First-principles data

[DFT-r2SCAN] FePd2O6, neutral Pd-on-Fe antisite in a sheet, 36-atom cell (remark: doubtful: the cells may differ in a second way, such as a distortion that only some of them made, so their differences needn't come from the stated change): maximum change in position of a host atom = 0.084 Å
[r2SCAN + SOC] Ba3AlSb3 in Cmce, electrons (remark: The undoped crystal's own electrons and holes change the coefficient by 10 μV/K or more up to 10¹⁸ per cm³ at 600 K and up to 10¹⁹ at 900 K, and the second set's often at heavier doping and lower temperature too. Those values hang on the gap, and on giving electrons and holes the same relaxation time. r2SCAN usually makes a gap too narrow. HSE06 gives these bands a gap of 0.80 eV): Seebeck coefficient at 300 K and a carrier concentration of 1e+18 cm⁻³ = -427 μV K⁻¹, Seebeck coefficient at 300 K and a carrier concentration of 1e+19 cm⁻³ = -236 μV K⁻¹, Seebeck coefficient at 300 K and a carrier concentration of 1e+20 cm⁻³ = -88 μV K⁻¹
[HISS] tetragonal Cu₂LaGeSi in I4mm: incompressibility = 106 GPa
[DFT-HSE06] cubic Pd₄Co₃CaO₁₂ in Im3̄: largest sphere-integrated Co moment magnitude = 2.42 μB
[r2SCAN+U] cubic Nb₃PuBa₄O₁₂ in Im3̄m: average volume per atom = 14.8 A^3/atom
[DFT-HSE06] SrBi12Sc10ZrO36 in P1: theoretical VBM–CBM gap = 3.45 eV
[DFT-HSE06] rhombohedral BiY₂NaO₆ in R3: theoretical VBM–CBM gap = 3.45 eV
[HSEsol] MgSc2Rh in P4/mmm: theoretical VBM–CBM gap = 0.00 eV